When CdCu2SiTe2S2 (C2) is calculated with r²SCAN, the average on-site force constant of Cu is 57 N/m, the average on-site force constant of Cd is 79 N/m, the average on-site force constant of Si is 215 N/m, the average on-site force constant of Te is 132 N/m and the average on-site force constant of S is 146 N/m.

When LaAgAl2Si (I4mm) is calculated with r²SCAN, the distance between the nearest silver and silicon atoms is 2.51 Å, the distance between the nearest silver and aluminum atoms is 2.58 Å and the distance between the nearest lanthanum and silicon atoms is 3.22 Å.

We ran r²SCAN on the Si–Sr antisite pair in δ-SrSiO3 (charge: 0) (remark: ends as another defect, in which an exchanged atom lies far from the site that it was given) and found that its defect formation energy E_form of a closely spaced antisite pair is 4.49 eV.

When PtLiRbBr6 (P312) is calculated with r²SCAN+rVV10, the electron DOS mass m_de is 12 m_e, the effective density of states at the conduction band edge at 300 K is 9.8e+20 cm^-3, the CB1–CB2 separation is 0.02 eV, the m_h* is 5.3 m_e, the density-of-states mass m_d* for holes is 7.0 m_e and the effective DOS N_v (T = 300 K) is 4.6e+20 cm^-3.

When CuNiTi (I4mm) is calculated with r²SCAN, the interband contribution to ε_2 at 0.5 eV is 2.8, the interband contribution to ε_2 at 0.75 eV is 23, the interband contribution to ε_2 at 1 eV is 18, the interband contribution to ε_2 at 1.25 eV is 13, the interband contribution to ε_2 at 1.5 eV is 21 and the interband contribution to ε_2 at 2 eV is 20.

We ran r²SCAN on AlZn7Y2 (P-4m2) and found that its perceptual lightness L* is 75, its CIELAB a* is 0.00, its CIELAB b* is 3 and its C*_ab is 3.

We ran r²SCAN on the (101) surface of K4SnO4 (P-1) and found that its γ_surf is 0.4 J/m2.

When RhNi2FeN (P4/mmm) is calculated with r²SCAN, the net spin moment is 1.0 Bohr magnetons per atom.

When a F atom occupying an O lattice site (F(O)) in InLi4AsO6 (C2) (4c site (0.22, 0.01, 0.73), most favorable growth conditions for this defect) is calculated with r²SCAN with HSE06 band edges, the formation energy at the VBM for charge state +1 is -2.06 eV, the formation energy at the VBM for charge state 0 is 1.71 eV and the formation energy at the VBM for charge state -1 is 5.10 eV.

We ran r²SCAN+rVV10 on the (110) facet of C7H9BrCuN (C2/c) (a half layer of H termination above H (out of CH), CH (out of C2H), H, H, a half layer of C, C, C (out of C2H), C (out of CH), 3 H, C, a half layer of H and C, from the bulk band edges) and found that its VBM depth below vacuum is 3.3 eV.

When Ta4HfN4 (I4/m) (constrained to the HfZr4N4 lattice) is calculated with PBEsol, the density of states within about 0.2 eV of the Fermi energy is 0.372 states/eV per atom.

We ran r²SCAN on Al4ZnPd (I4_1/amd) and found that its cell volume per atom is 17 Å3/atom.

When Mo substituting for Fe in Fe2CoPtNi8 (P2/m) (1 in 4) is calculated with PBEsol, the lattice constant a is 5.027 Å, the b-axis lattice constant is 3.510 Å, the lattice parameter c is 7.928 Å, the ⟨d⟩ from the doped site to its 12 NNs is 2.501 Å and the relative variation of the volume per atom is 1.125 %.

We ran r²SCAN on Sc2O3 (Cm) and found that its net spin moment is 0.0 Bohr magnetons per atom.

When PdRh2La4 (I-42d) is calculated with r²SCAN, the La 5d electron count per atom (filled states) is 2.1, the occupied La 5d band center relative to the Fermi level is -2.11 eV, the La 4f electron count per atom (filled states) is 0.2, the occupied La 4f band center relative to the Fermi level is -2.11 eV, the Rh 4d electron count per atom (filled states) is 8.3 and the occupied Rh 4d band center relative to the Fermi level is -2.51 eV.

We ran r²SCAN+rVV10 on a neutral S vacancy in Zn5Te4S (I-4) (S-rich) and found that its formation energy E_f is 3.9 eV.